GaInZnTeS₃ (P1) by r2SCAN+rVV10 → average electron effective mass 0.23 m₀